First-principles data

cubic Nb3Ir (Pm-3n) was studied in DFT (r2SCAN), where its electron phonon coupling lambda equals 0.48, its three lowest branches share of lambda equals 9 %, its superconducting temperature equals 1.2 K, its superconducting temperature anisotropic equals 1.3 K, its superconducting temperature by McMillan's formula equals 1.3 K and its superconducting temperature by Allen and Dynes formula equals 1.3 K. Experiment gives Nb3Ir (Pm-3n) a superconducting temperature of 1.7 K.